Calculated properties

| compound | symmetry | theory | calculated minimum direct band gap with spin-orbit coupling [eV] |
|---|---|---|---|
| cubic TiIrBi | F4̄3m, cubic | r2SCAN | 0.86 |